Computed values

We ran r2SCAN+SOC on zinc-blende CdS (F-43m) and found that its σ/τ (undoped, 900 K) is 0.00057 ×10¹⁸ per Ω m s. When La2RhAg (R-3m) is calculated with DFT (r2SCAN), the mean Bader charge on lanthanum atoms is 1.35 e, the mean Bader charge on rhodium atoms is -1.69 e and the mean Bader charge on silver atoms is -1.01 e. When Sc2Zr2CoNiZn2 (I4mm) (at 4 gigapascals) is calculated with DFT (r2SCAN) (remark: without LO-TO splitting), the highest Γ-point phonon frequency is 271 cm⁻¹. When the (011) surface of Mn3Co (Immm) (ending in Mn over Mn and Co) is calculated with DFT (r2SCAN), the work function φ is 3.93 eV. When CoZn4 (I4/m) is calculated with DFT (r2SCAN), the magnetic polarization J is 0.18 T and the spin polarization at the Fermi level is 63 %. When Al5MoRh4 (P4/mmm) is calculated with r2SCAN+SOC, the net magnetic moment μ is 0.08 Bohr magnetons per atom. We ran DFT (r2SCAN) on CsRb2KV2O7 (C2/m) and found that its mean Bader basin volume V_Bader of Cs is 33.5 Å3, its mean Bader basin volume V_Bader of Rb is 26.5 Å3, its mean Bader basin volume V_Bader of K is 20.5 Å3, its mean Bader basin volume V_Bader of V is 7.7 Å3 and its mean Bader basin volume V_Bader of O is 18.9 Å3. When ordered Mg0.5Zn0.5 (Cmmm) is calculated with DFT (r2SCAN), the real dielectric function ε1(633 nm) is -30 and the imaginary dielectric function ε2(633 nm) is 19.